Calculated properties

## La₃NiGa₃ (#12)
DFT-r2SCAN results
average Bader charge of La: 1.27 e
average Bader charge of Ni: -0.87 e
average Bader charge of Ga: -0.97 e

## Sr₆CaMn₄O₁₃ (#4)
r²SCAN+U results
average Bader charge of Sr: 1.59 e
average Bader charge of Ca: 1.57 e
average Bader charge of Mn: 1.63 e
average Bader charge of O: -1.36 e